rigid-ion Morse (force field) gives ordered Sr₀.₅Ca₀.₅ZrO₃ (space group #31) a unit-cell volume of 269.4 Å³, a number of atoms in the cell of 20 and a volume per atom of 13.47 Å³.
r2SCAN+rVV10 gives K₂Ba₃Hf₂O₅ClF₅ (space group #129) a unit-cell volume (Z = 2) of 619.2 Å³.
DFT (PBE) gives ZrTi2SnO8 (space group Imm2) a volume of the unit cell (Z = 2) of 283.0 Å³.
r2SCAN+rVV10 predicts that Pb2SiC (space group R3m) has a volume of the unit cell (hexagonal axes) of 513.5 Å³ and a number of formula units Z of 6.
r2SCAN+U gives Ni₅MnO₆ (space group #164) a unit cell volume of 113.0 Å³ and a number of atoms in the cell of 12.
DFT (PBEsol) predicts that cristobalite-like GeSe₂ (space group #122) has a volume of the unit cell (Z = 4) of 322.4 Å³.
r2SCAN+rVV10 predicts that CsCrP₂O₂Se₄S (space group #5) has a volume of the conventional unit cell (Z = 2) of 531.5 Å³.
DFT (r2SCAN) predicts that CdBeZn₂S₄ (space group #156) has a cell volume of 156.9 Å³ and a number of formula units Z of 1.
hybrid DFT (HSE06) gives TlLu(PO₄)₂ (space group #12) a cell volume V of 319.4 Å³, a number of atoms in the cell of 24 and a volume per atom of 13.31 Å³.
DFT (r2SCAN) predicts that Rh₂Sn (space group #194) has a volume of the conventional unit cell (6 atoms) of 94.98 Å³.
DFT (LDA) gives alpha-KrF₂ a unit-cell volume (6 atoms) of 94.86 Å³.
rev-vdW-DF2 predicts that Ge₆TeSe₃S₂ (space group #1) has a unit cell volume of 289.7 Å³ and a number of atoms in the cell of 12.
SevenNet-0 (machine-learned potential) gives Hf2ZrGeO8 (space group Pmm2) a volume of the conventional unit cell (Z = 1) of 134.3 Å³ and a volume per atom of 11.19 Å³.
SG4 gives Ag₃AuIn₈ (space group #89) a unit cell volume of 259.8 Å³ and a number of atoms in the cell of 12.
DFT (r2SCAN) gives Pd₂AgAs₆ (space group #29) a unit cell volume (36 atoms) of 685.4 Å³.
DFT (r2SCAN) predicts that Mn₂RhN (space group #187) has a unit cell volume of 39.63 Å³ and a number of formula units Z of 1.